At the PET-OMat-S+D3(BJ) (machine-learned potential) level, Zn4Mg4TeSe7 (Pm) shows an E_form of -0.89 eV/atom.
According to r²SCAN, CaC2-type cerium dicarbide has a reflectance at 450 nm of 51 %, a reflectance at 550 nm of 46 %, a reflectance at 633 nm of 60 % and a reflectance at 650 nm of 61 %.
According to PBEsol, LuNa3Cl6 (R3) has a K0 of 23 GPa.
According to r²SCAN, Pt5Ni6 (P1) has an elastic shear modulus of 87 GPa and an elastic modulus (E) of 229 GPa.
According to r2SCAN+rVV10, scandium(III) sulfide (Sc2S3) (P-3m1) has a lattice vibrational free energy at 50 K of 43 meV per atom, a lattice vibrational free energy at 100 K of 41 meV per atom, a lattice vibrational free energy at 200 K of 28 meV per atom, a lattice vibrational free energy at 298 K of 5 meV per atom, a lattice vibrational free energy at 600 K of -105 meV per atom and a lattice vibrational free energy at 1000 K of -309 meV per atom.
According to r²SCAN, AgLiC2(11-20) surface (P-6m2) (5.6 Å film) has a CBM depth below vacuum of 3.81 eV.
According to r²SCAN, Sc6Ag5 (Immm) has an interband contribution to ε2 at 0.5 eV of 117, an interband contribution to ε2 at 0.75 eV of 46, an interband contribution to ε2 at 1 eV of 23, an interband contribution to ε2 at 1.25 eV of 13, an interband contribution to ε2 at 1.5 eV of 10 and an interband contribution to ε2 at 2 eV of 7.8.
At the r2SCAN+rVV10 level, Ba6Bi2NF (Fm-3m) shows a volume of 32.7 Å^3/atom.
In experiments on NiP2 (C2/c), the formation enthalpy is -30.9 kcal/mol (298 K). According to r²SCAN, cubic NiP2 (Pa-3) has an E_form of -0.42 eV/atom.
At the r2SCAN+rVV10 level, La3AuN (P4/mbm) shows a N(EF) with SOC of 0.73 per eV per atom.
According to r2SCAN+rVV10, the (11-20) surface of NaZnSnPS (R3m) has a surface energy of 0.73 J m⁻².
According to rev-vdW-DF2, HgGaI (P3m1) has a K0 of 15 GPa.
At the mBJ level, PbRbSbCl6 (P312) shows a calculated min. direct gap of 3.928 eV.
According to r2SCANh, Pb4B2O10S (P21/c) has an E_form of -1.80 eV/atom.
At the r²SCAN level, MnCaN2 (Pnma) shows an ωp of 2.13 eV, a square root of the mean-square Fermi velocity of 2.82 ×10⁵ m/s, a ρλ of 32.7 ×10⁻¹⁶ Ω m², a lowest free-carrier plasma energy of 0.49 eV, a largest intraband plasma frequency of 3.42 eV and a resistivity × MFP along the best axis of 14.0 ×10⁻¹⁶ Ω m².
According to BEEF-vdW, Ta2GeSi3 (P4mm) has a volume of 15.1 Å^3/atom.